Ga7Au12La2 [P-6, no. 174] by DFT-r2SCAN → ρ_calc 13.00 g/cm^3, decomposition energy ΔE_d (compound minus competing phases) 17 meV atom⁻¹, energy of cohesion 3.71 eV per atom, Fermi-level density of states 0.42 per eV per atom
HgMg2Se2Te [Cmc21, no. 36] by DFT-r2SCAN → directionally averaged hole effective mass (harmonic mean) 0.432 mₑ
RbCuC2 [P42/mmc], holes by r²SCAN + spin-orbit coupling → maximum power factor divided by relaxation time at 300 K 54 ×10¹⁰ W/(m K² s), maximum power factor divided by relaxation time at 600 K 92 ×10¹⁰ W/(m K² s), maximum power factor divided by relaxation time at 900 K 110 ×10¹⁰ W/(m K² s)
Hg0.5Mg0.5Te/Hg0.125Mg0.875Te heterojunction on CdTe(001) by HSE06 + spin-orbit coupling → ΔE_c (Hg0.125Mg0.875Te relative to Hg0.5Mg0.5Te) 0.884 eV, ΔE_v (Hg0.5Mg0.5Te relative to Hg0.125Mg0.875Te) 0.408 eV, computed E_g(Hg0.5Mg0.5Te) 1.164 eV, computed E_g(Hg0.125Mg0.875Te) 2.456 eV
Ta2Mg2O7 [C2/m, no. 12] by HSEsol → min. optical phonon freq. at Γ (imag. as negative) 25.14 cm⁻¹
Zn8Ni4La [I4/mmm, no. 139] by DFT-r2SCAN → computed band gap 0.00 eV
AlFe2B2 [Cmmm, no. 65] by DFT-r2SCAN → Drude plasma frequency 3.53 eV, root-mean-square Fermi velocity 5.80 ×10⁵ m/s, figure of merit ρ_0λ 24.2 ×10⁻¹⁶ Ω m², lowest Drude plasma frequency 2.58 eV, highest plasma frequency ω_p in any direction 4.24 eV, ρλ product along the best axis 17.0 ×10⁻¹⁶ Ω m²
AlW5Ti6 [Immm, no. 71], uniaxially strained by -3% along [100] by DFT-r2SCAN → a-axis length 4.411 Å, b lattice parameter 6.413 Å, unit-cell parameter c 13.48 Å, ρ_calc 10.74 g/cm^3, mean nearest-neighbour (NN) spacing 2.703 Å, minimum first-shell distance around Al 2.771 Å
Zn2GaO2N [Cmc21], electrons by r²SCAN + spin-orbit coupling → S at carrier concentration 1e+18 cm⁻³ and T = 900 K -428 uV/K, S at carrier concentration 1e+19 cm⁻³ and T = 900 K -237 uV/K, S at carrier concentration 1e+20 cm⁻³ and T = 900 K -88 uV/K
Ga9Co10Mn [I4/m, no. 87] by DFT-r2SCAN → bulk modulus B 174 GPa
Ag6SiO8S [I41/amd, no. 141] by DFT-r2SCAN → C11 104 GPa, C12 71.9 GPa, C13 75.8 GPa, C33 120 GPa, C44 29.9 GPa, C66 25.9 GPa
CrMo4W [P4/mmm, no. 123] by DFT-r2SCAN → unscreened Drude ħω_p 6.43 eV, unscreened plasma energy (minimum over polarisation directions) 6.31 eV, lowest plasmon energy 11.11 eV, opaque-surface solar absorptance α_sol 35 %, T_lum (film thickness 10 nm) 14 %, hyperbolic bandwidth 0.00 eV